Calculated properties

Task: estimate the r²SCAN result for K₂LiRuF₆ (I4/mmm).
Answer: hole mass (in the ab plane) 12 m_e and hole mass (along c) 5.7 m_e

Task: estimate the PET-MAD-S 1.6 (machine-learned potential) result for Cd3Zn3S2Se4 (Pm).
Answer: volume 25 Å³/atom

Task: estimate the r2SCAN+U result for CaCoF₅ (Cm).
Answer: distance to the next valence band of its spin 0.06 eV

Task: estimate the HSE06 result for the N_{O}–Nb_{Zr} complex in monoclinic ZrO₂ (P2₁/c) (remark: N_O–Nb_Zr(+6) may not be converged).
Answer: binding energy (positive if they attract) (Fermi level at the host's own trapped hole's level) -0.37 eV

Task: estimate the r2SCAN+rVV10 result for a 2D sheet of CoCl₃ (R3̄) (2 monolayers).
Answer: cleavage energy 0.3 J/m2

Q: What does CCSD(T) embedded in RPA+ give for Al migration by the interstitial mechanism in BAs (zinc-blende, charge +1) (remark: In r2SCAN a form with the displaced host atom further from the guest, or the host further rearranged, lies up to 0.7 eV below the lowest compact form; The region's orbitals weren't clearly set apart from the rest in both structures, so the two regions may not be alike; this method missed its lab check)?
A: The migration barrier (in all three dimensions) is 0.86 eV.

Task: estimate the r²SCAN result for Sr₂Al₂GeO₇ (P2₁).
Answer: elastic constant (C44) 67.3 GPa, elastic constant (C55) 43.5 GPa, elastic constant (C66) 41.1 GPa, elastic constant (C15) 0.6 GPa, elastic constant (C25) -0.6 GPa and elastic constant (C35) -0.8 GPa

Task: estimate the PET-MAD-S 1.6 (machine-learned potential) result for ordered Cd₀.₅Zn₀.₅SiAs₂ (I4̄) (+2% biaxial strain in (100), no Poisson relaxation).
Answer: energy relative to the unstrained cell 8.088 meV/atom and mean in-plane stress, positive in tension 2.714 GPa

Q: What does r2SCAN+U shifted to the HSE06 gap give for BaHo₂NiO₅ (Immm) (remark: 4f levels left out)?
A: The onset of direct absorption at 1 per μm is 4.58 eV, the calculated onset above band gap is 0.93 eV, the onset of direct absorption at 10 per μm is 5.06 eV, the direct absorption at 589 nm is 0.00 per μm and the efficiency of an ideal solar cell 0.5 μm thick by direct absorption is 0.0 %.

Task: estimate the r²SCAN result for Ti₂Fe₂Zn (Immm).
Answer: permittivity at 633 nm (ε1) 4.0 and permittivity at 633 nm (ε2) 22

Q: What does r2SCAN+rVV10 give for LaYGeS (R3m)?
A: The resistivity times mean free path along worst axis is 76.2 ×10⁻¹⁶ Ω m².

Q: What does r²SCAN give for SrYCuS₃ (P2₁/m) (300 K)?
A: The frequency below which heat is carried in 100 nm grains (50%) is 56 cm-1 and the frequency below which heat is carried in 100 nm grains (90%) is 152 cm-1.

Task: estimate the r²SCAN result for Mg₂Pt₄AlSi₃ (P4̄m2).
Answer: field gradient Vzz (Mg) 1.38 ×10²¹ V/m², field gradient's asymmetry (Mg) 0.28, quadrupole coupling size (Mg) 6.63 MHz, highest NQR line (Mg) 1.96 MHz, field gradient Vzz (Al) -1.19 ×10²¹ V/m² and field gradient's asymmetry (Al) 0.00

Q: What does r²SCAN give for Zr₃MnCo₇Ir (R3m)?
A: The magnetisation is 0.89 T and the spin polarisation at Fermi level is -31 %.

Q: What does HSE06, with r2SCAN's spin-orbit correction give for PtGeS (Pca2₁)?
A: The calculated band gap in the cell is 1.42 eV.

Q: What does r²SCAN give for Zr₂IrAl (P2₁/m) (remark: metallic, and in good metals electrons carry most of the heat)?
A: The bulk over shear modulus is 2.93, the longitudinal sound speed is 4.65 km/s, the transverse sound speed is 2.25 km/s, the mean sound speed is 2.53 km/s, the Debye temperature is 282 K and the minimum lattice thermal conductivity is 0.71 W/(m K).

Task: estimate the r2SCAN+rVV10 result for CsLaGeSe₄ (P2₁).
Answer: mean electron effective mass 0.89 m_e

Q: What does r2SCAN with HSE06 band edges give for Cl on As's site in zinc-blende GaAs (F-43m) (in the growth that favours it most) (remark: further charges may be stable)?
A: The formation energy with Fermi level in mid gap is 1.83 eV.

Task: estimate the r²SCAN result for SrLaCuGaO₅ (Cm).
Answer: switching barrier upper bound 171 meV/atom, polar well depth upper bound 171 meV/atom, ideal switching field upper bound 93.8 MV/cm and non-polar reference's energy above the crystal 171 meV/atom

Q: What does r²SCAN give for Ba₂SiO₂S₂ (P2₁/m) (600 K)?
A: The lattice thermal conductivity within one 100 nm grain (a) is 0.75 W/(m K), the lattice thermal conductivity within one 100 nm grain (b) is 1.4 W/(m K) and the lattice thermal conductivity within one 100 nm grain (c) is 0.80 W/(m K).

Task: estimate the r²SCAN result for CaPdGe₃ (P2/m).
Answer: quadrupole coupling size (Pd) 106 MHz and highest NQR line (Pd) 31.7 MHz

Q: What does r²SCAN give for Zr₃Pd₁₂Al (P4/mmm)?
A: The states at the Fermi level is 0.12 per eV per atom.

Task: estimate the N12 result for PbO₂ (C2/m).
Answer: density of states within about 0.2 eV of the Fermi level 0.202 states/eV per atom

Q: What does r2SCAN+U give for ScGa2MoO6 (C2/c) (at 600 K)?
A: The median free path (heat carriers) is 60 nm, the median speed (heat carriers) is 3.4 km/s and the median lifetime (heat carriers) is 15 ps.